Crystal, Symmetry, Theory, Result
manganese aluminum chromium sulfide Mn₂AlCr₃S₈, "R3̄m, rhombohedral", r²SCAN, electron DOS mass mde 5.8 mₑ; conduction band effective density of states Nc at room temperature 3.5e+20 cm⁻³; energy offset of the next same-spin conduction band 0.04 eV; hole effective mass mh* 2.5 mₑ; effective hole mass for density of states calculations 4.0 mₑ; NV (300 K) 2e+20 cm⁻³
europium tin iodide EuSn₂I₆, "R3̄m, rhombohedral", r²SCAN+rVV10, electron DOS mass mde 0.51 mₑ; conduction band effective density of states Nc at room temperature 9e+18 cm⁻³; energy offset of the next same-spin conduction band 0.09 eV; ΔE from CBM to opposite-spin CBM 0.00 eV; hole effective mass mh* 15 mₑ; effective hole mass for density of states calculations 7.3 mₑ
CH5ClN6, P21/c, r²SCAN+rVV10, electron DOS mass mde 4.4 mₑ; conduction band effective density of states Nc at room temperature 2.3e+20 cm⁻³; splitting between the lowest and second-lowest conduction bands 0.00 eV; hole effective mass mh* 6.3 mₑ; effective hole mass for density of states calculations 8.1 mₑ; NV (300 K) 5.8e+20 cm⁻³
Ba3WP4, Pbca, r²SCAN+rVV10, electron DOS mass mde 2.6 mₑ; conduction band effective density of states Nc at room temperature 1e+20 cm⁻³; splitting between the lowest and second-lowest conduction bands 0.00 eV; hole effective mass mh* 1.9 mₑ; effective hole mass for density of states calculations 1.9 mₑ; NV (300 K) 6.6e+19 cm⁻³